orthorhombic ordered Ba0.5Sr0.5IrGe3 in Amm2
functional: rev-vdW-DF2
remark: doubtful: it includes the strain energy of another functional's geometry
ΔH_mix relative to BaIrGe3 (I4mm) and SrIrGe3 (I4mm): 1.522 meV per atom